First-principles data

* CrF2 (P21/c): revPBE+D3 (remark: D3 may have made this false; in its own antiferromagnetic order) magnetic moment per atom 0.00 μB/atom
* barium iridium platinum germanide (Ba2IrPt3Ge4) (P-4m2, No. 115): r²SCAN magnetic moment per atom 0.00 μB/atom
* ScV2Ga4 intermetallic (I4/mmm, No. 139): r²SCAN magnetic moment per atom 0.00 μB/atom
* yttrium scandium oxide (Y3ScO6) (R-3, No. 148): r²SCAN+rVV10 magnetic moment per atom 0.00 μB/atom
* Be4CaCN2 (R-3m, No. 166): r²SCAN magnetic moment per atom 0.00 μB/atom
* titanium aluminum germanide (Ti2Al5Ge) (Cmmm, No. 65): GGA-PBEsol magnetic moment per atom 0.00 μB/atom
* titanium molybdenum nitride (Ti2MoN4) (Cmcm, No. 63): r²SCAN magnetic moment per atom 0.00 μB/atom
* Co3Ag2Cu2 intermetallic (I4mm, No. 107): r²SCAN magnetic moment per atom 0.78 μB/atom
* MnCu6Zn (C2/m): r²SCAN magnetic moment per atom 0.00 μB/atom
* wurtzite ZnTe (P63mc): HSEsol magnetic moment per atom 0.00 μB/atom
* niobium tungsten oxide (NbWO4) (I4_1md, No. 109): r²SCAN magnetic moment per atom 0.00 μB/atom
* CuZn3Al2 (P63/mmc): r²SCAN+rVV10 magnetic moment per atom 0.00 μB/atom
* OsCl3 (R-3m): r²SCAN+rVV10 magnetic moment per atom 0.00 μB/atom
* Cr4RuPd intermetallic (F-43m, No. 216): r²SCAN magnetic moment per atom 0.00 μB/atom
* titanium vanadium platinum sulfide (TiVPtS6) (Cm, No. 8), on the lattice of TiVPtSe6: vdW-DF-cx magnetic moment per atom 0.11 μB/atom
* silver cobalt fluoride (AgCoF6) (P-1, No. 2): r²SCAN magnetic moment per atom 0.25 μB/atom